Calculated properties

Within r2SCAN, ordered ZnGeAs<sub>1.5</sub>P<sub>0.5</sub> in C2 is found to have a Pugh's ductility index (B/G) of 1.57, a longitudinal acoustic velocity of 5.17 km s⁻¹, a S-wave velocity V<sub>S</sub> of 3.04 km s⁻¹, a Debye-averaged speed of sound of 3.36 km s⁻¹, a Debye temperature θ<sub>D</sub> of 358 K and a minimum phonon thermal conductivity of 0.80 W/m-K.
Within r2SCAN, Ag<sub>2</sub>VO<sub>6</sub>As in P-1 is found to have a Pugh's ductility index (B/G) of 2.73, a longitudinal acoustic velocity of 4.12 km s⁻¹, a S-wave velocity V<sub>S</sub> of 2.04 km s⁻¹, a Debye-averaged speed of sound of 2.29 km s⁻¹, a Debye temperature θ<sub>D</sub> of 290 K and a minimum phonon thermal conductivity of 0.82 W/m-K.
Within r2SCAN+rVV10, InFeCu<sub>2</sub>Te<sub>4</sub> in I-4 is found to have a Pugh's ductility index (B/G) of 2.94, a longitudinal acoustic velocity of 3.65 km s⁻¹, a S-wave velocity V<sub>S</sub> of 1.77 km s⁻¹, a Debye-averaged speed of sound of 1.98 km s⁻¹, a Debye temperature θ<sub>D</sub> of 195 K and a minimum phonon thermal conductivity of 0.43 W/m-K.
Within r2SCAN, Y2AsP in R-3m (remark: metallic, and in good metals electrons carry most of the heat) is found to have a Pugh's ductility index (B/G) of 1.41, a longitudinal acoustic velocity of 5.80 km s⁻¹, a S-wave velocity V<sub>S</sub> of 3.50 km s⁻¹, a Debye-averaged speed of sound of 3.87 km s⁻¹, a Debye temperature θ<sub>D</sub> of 400 K and a minimum phonon thermal conductivity of 0.86 W/m-K.